Calculated properties

Calculations on Ta2MoPd (P4/mmm) with PET-MAD-S 1.6 (machine-learned potential) yield a lowest zone-center optical phonon frequency (negative if imaginary) of 101.7 1/cm.
Calculations on CdHg2S2Se (R3m) with PBEsol yield a second-order elastic constant C44 of 12.73 GPa, a νH of 0.377, a vL (polycrystal) of 3.351 km/s, a vt (polycrystal) of 1.491 km/s and a Debye temperature from elastic constants of 168.2 K.
Calculations on magnesium iridium germanide (Mg₂Ir₃Ge) (R3̄m, No. 166) with r2SCAN yield a calculated density of 12 g/cm³.
With r2SCAN, we obtain for zinc gallium chromium sulfide (Zn₃Ga₂Cr₁₂S₂₄) (I4̄m2, No. 119) (temperature: 600 K) a lattice thermal conductivity of 7.5 W/(m K), a lattice thermal conductivity κ_pure of isotopically pure material of 7.6 W/(m K), a lattice contribution to the thermal conductivity with 100 nm grains of 3.9 W/(m K), a lattice thermal diffusivity of 3.4 mm²/s, a volumetric heat capacity at constant volume of 2.20 MJ/(m³ K) and a heat-capacity-weighted anharmonic phonon linewidth as a percentage of frequency of 1.3.
Calculations on C₄H₄O₂ (P2₁, No. 4) with LDA yield an electron band mass of 1.35 m₀.
With r²SCAN with HSE06 band edges, we obtain for N on Ga's site in InGaN2 (I-42d) a number of unpaired electrons in the +2 charge state of 0.00 and a number of unpaired electrons in the +1 charge state of 1.
With r2SCAN, we obtain for the Y-Pd-Ga compound Y₂Pd₄Ga₅ (Fmmm, No. 69) a small-sphere absorption in water over the 400–700 nm range of 20 μm²/μm³ and a small-sphere absorption in water over the 700–1350 nm range of 5.1 μm²/μm³.
With r²SCAN+rVV10, we obtain for potassium lanthanum scandium telluride (K₄La₃ScTe₈) (R3̄m, No. 166) a computed fundamental gap including spin–orbit effects of 1.33 eV.
With r2SCAN, we obtain for Lu₆Si₄O₁₇ (P2/c, No. 13) a cell volume per atom of 12.7 A^3/atom.
Calculations on the Ca-Bi compound Ca₂Bi (I4/mmm, No. 139) with r²SCAN+rVV10 yield a mean atoms-in-molecules (AIM) basin volume for Ca of 17.1 Å³ and a mean atoms-in-molecules (AIM) basin volume for Bi of 58.0 Å³.
Calculations on Y5AsSe4 (Immm) with r2SCAN yield a C44 of 24.1 GPa, a C55 of 87.5 GPa and a C66 of 24.5 GPa.
Calculations on a neutral vacancy on the Cr sublattice (VCr) in potassium chromium oxide (K₂CrO₄) (Pnma, No. 62) (μ_Cr at the Cr-rich limit) with r2SCAN yield a change in net magnetic moment of 0.0 μ_B.
Calculations on the (100) surface of iron cobalt silicide (Fe₂CoSi₃) (Cmmm, No. 65) with r2SCAN yield an electron work function of 4.81 eV.
Calculations on zinc tin phosphide (ZnSnP₂) (P4̄m2, No. 115) with r2SCAN yield a modulus of rigidity (G) of 43.9 GPa, a modulus of elasticity of 110 GPa, a Poisson's coefficient ν of 0.25, a calculated density of 4.52 g/cm³, a bulk modulus −V(∂P/∂V) of 74.5 GPa and a universal anisotropy factor AU of 0.55. As measured, ZnSnP2 (chalcopyrite, I-42d) has a density of 4.52 g/cm³ (298 K, X-ray) and a bulk modulus of 69.4 GPa (298 K).
With r²SCAN+rVV10, we obtain for K₂Cu₂SeS (Amm2, No. 38) a formation energy of -0.81 eV atom⁻¹.
With PBEsol, we obtain for calcium platinum selenide (Ca₂PtSe) (P4/mmm, No. 123) a shear modulus (VRH average) of 27.82 GPa, a Hill Young's modulus EH of 71.43 GPa, a second-order elastic constant C11 of 89.42 GPa, a second-order elastic constant C12 of 55.74 GPa and a second-order elastic constant C13 of 20.77 GPa.